According to time-dependent r2SCAN, wurtz-stannite Cu2FeSiSe4 has a main peak of electron energy loss by TDDFT of 18.0 eV. At the time-dependent r2SCAN level, gamma-FeSi2 shows a main peak of electron energy loss by TDDFT of 20.7 eV.